First-principles data

- La2Co3Ni9P7 (P-6): PBE magnetic moment 0.00 μB/formula unit
- Au2MoO4 (I41/amd): PBE magnetic moment 0.00 μB/formula unit